Computed values

Formula & Symmetry & Case & Functional & Remark & Result & measured \\
\hline
sodium iodate & Pnma, orthorhombic & conduction electrons & r2SCAN + spin-orbit coupling & - & Seebeck coefficient at 600 K (doping 1e+18 per cm³) -696 μV/K; Seebeck coefficient at 600 K (doping 1e+19 per cm³) -498 μV/K; Seebeck coefficient at 600 K (doping 1e+20 per cm³) -302 μV/K; Seebeck coefficient at 600 K (doping 1e+21 per cm³) -125 μV/K & - \\
RbKAu2C4 & I4/mmm & - & DFT-HSE06 & - & computed band gap 2.8 eV & - \\
SrNi$_{2}$Cu$_{3}$ & Cmcm, orthorhombic & - & DFT-r2SCAN & - & resistivity times mean free path along worst axis 25.8 ×10⁻¹⁶ Ω m² & - \\
Rb$_{2}$Mg$_{5}$Pb$_{3}$ & I4/mmm, tetragonal & - & DFT-r2SCAN & - & computed band gap 0.0 eV & - \\
H$_{2}$BOF$_{3}$ & P2$_{1}$/c, monoclinic & - & r2SCAN+rVV10 & - & electron effective mass 0.62 m_e & - \\
SrZnOS & Pbca & - & DFT-HSE06 & - & computed band gap 3.8 eV & - \\
Ni$_{12}$Ge$_{3}$Sb & P4/mmm, tetragonal & - & DFT-r2SCAN & - & interband ε2 (3 eV) 9.0; interband ε2 (5 eV) 8.7 & - \\
L12 Mn$_{3}$Ge & Pm$\bar{3}$m, cubic & uniaxial strain ε = +1.2% along [001] & CHGNet 0.3.0 (machine-learned potential) & - & lowest optical phonon at the zone centre (negative if imaginary) -85.74 cm⁻¹ & - \\
yttrium oxynitrate & Pcca, orthorhombic & T = 300 K & r2SCAN+rVV10 & - & frequency below which heat is carried (50%) 95 cm-1; frequency below which heat is carried (90%) 472 cm-1 & - \\
Ba$_{3}$NF$_{3}$ (0 0 1) surface & P2$_{1}$/m, monoclinic & outermost layer Ba, subsurface F & DFT-r2SCAN & - & surface energy 0.3 J/m2 & - \\
Ag$_{2}$CaSnO$_{4}$ & P2/m, monoclinic & - & DFT-r2SCAN & doubtful: the gap is so narrow that the bands may be crossed or inverted & computed smallest direct gap 0.525 eV & - \\
Sc$_{3}$AlC$_{3}$ & Pmma, orthorhombic & - & DFT-r2SCAN & - & states at the Fermi level 0.26 per eV per atom & - \\
CaAl$_{4}$O$_{7}$ (100) [C2/c] on top of GeO$_{2}$ (101) [P4$_{2}$/mnm] & - & - & r2SCAN+rVV10 & - & shortest distance across 1.81 Å & - \\
SrIrO$_{4}$ & C2/c, monoclinic & - & r2SCAN, with HSE06's ε∞ & - & highest vibration at Γ, with the longitudinal shift 779 cm⁻¹; static birefringence 1.07 & - \\
CuFeCr$_{4}$Se$_{8}$ & F$\bar{4}$3m, cubic & - & DFT-r2SCAN & - & site moments (Cu) -0.13 μB; site moments (Fe) -3.52 μB; site moments (Cr) 2.86 μB & - \\
amorphous In$_{2}$O$_{3}$-MgO (molar ratio 81.8:18.2) & - & - & r2SCAN+rVV10 & a learned potential made the glass & density 6.57 g/cm³ & - \\
ScRu$_{2}$IrC & P4/mmm, tetragonal & - & DFT-r2SCAN & - & bulk modulus 263 GPa & - \\
Li$_{2}$PdPb$_{2}$ & Fddd, orthorhombic & - & DFT-r2SCAN & - & permittivity at 633 nm (ε1) -4.8; permittivity at 633 nm (ε2) 8.1 & - \\
MnIrCoSn & F$\bar{4}$3m, cubic & - & DFT-r2SCAN & - & elastic constant C12 156.8 GPa; elastic constant C44 107.6 GPa; largest spin moment on one atom 3.702 μB; Poisson's ratio (Hill average) 0.327; longitudinal speed of sound in a polycrystal 4.805 km/s; transverse speed of sound in a polycrystal 2.434 km/s & - \\
Ni$_{2}$Ga$_{2}$Sn & P$\bar{3}$m1, trigonal & under biaxial strain of -1.5% in the (0001) plane & CHGNet 0.3.0 (machine-learned potential) & - & energy relative to the unstrained cell 2.611 meV/atom; mean in-plane stress, positive in tension -1.536 GPa & - \\
LiAg$_{2}$SbCl$_{6}$ & R3, rhombohedral & - & DFT-r2SCAN & - & nearest neighbours (Ag–Cl) 2.60 Å; nearest neighbours (Li–Cl) 2.61 Å; nearest neighbours (Sb–Cl) 2.64 Å & - \\
CdZn$_{3}$In$_{2}$Al$_{2}$As$_{4}$S$_{4}$ & P1, triclinic & - & DFT-r2SCAN & - & magnetic moment 0.0 μB/atom & - \\
RbCuSbCl$_{5}$ & C2/c, monoclinic & - & r2SCAN+rVV10 & - & electrons per atom (filled shells, Rb 4p) 6.0; band centre from the valence band top (filled shells, Rb 4p) -10.62 eV; electrons per atom (filled shells, Cu 3d) 9.8; band centre from the valence band top (filled shells, Cu 3d) -0.64 eV; electrons per atom (filled shells, Sb 5s) 2.0; band centre from the valence band top (filled shells, Sb 5s) -8.47 eV & - \\
SrEu$_{2}$SbBr$_{3}$ & P4/mmm, tetragonal & - & r2SCAN+rVV10 & - & electrons per atom (filled shells, Eu 5d) 1.2; band centre from the Fermi level (filled shells, Eu 5d) -4.01 eV; electrons per atom (filled shells, Eu 4f) 7.0; band centre from the Fermi level (filled shells, Eu 4f) -0.35 eV; electrons per atom (filled shells, Sb 5s) 1.5; band centre from the Fermi level (filled shells, Sb 5s) -9.14 eV & - \\
LaZrSbO$_{6}$ (11$\bar{2}$0) surface & P312, trigonal & slab thickness = 8.1 Å & DFT-HSE06 & - & computed smallest direct gap 4.287 eV & - \\
zinc sulfide & Pa$\bar{3}$, cubic & - & DFT-HSE06 & - & computed least direct gap 2.35 eV & ZnS (cubic, F-43m): band gap = 3.68 eV (298 K) \\
NbCoAuZn & P4mm, tetragonal & - & DFT-r2SCAN & - & volume 15 Å³/atom & - \\
Ba$_{2}$LaAg$_{5}$S$_{6}$ & C2/m, monoclinic & - & DFT-r2SCAN & - & bulk modulus 55 GPa & - \\
sodium aluminum tungstate & C2/c, monoclinic & T = 300 K & DFT-r2SCAN & - & frequency below which heat is carried in 100 nm grains (50%) 57 cm-1; frequency below which heat is carried in 100 nm grains (90%) 316 cm-1 & - \\
PbMg$_{3}$Br$_{8}$ & R$\bar{3}$m, rhombohedral & - & r2SCAN+rVV10 & - & electron effective mass 0.62 m_e & - \\
LaNi$_{4}$Si$_{4}$ & I4/m, tetragonal & - & DFT-r2SCAN & - & permittivity at 633 nm (ε1) 6.7; permittivity at 633 nm (ε2) 26 & - \\
Ba$_{3}$Pt$_{4}$Zn$_{2}$In$_{2}$ & P$\bar{3}$m1, trigonal & - & DFT-r2SCAN & - & reflectance (450 nm) 46 %; reflectance (550 nm) 56 %; reflectance (633 nm) 57 %; reflectance (650 nm) 57 % & - \\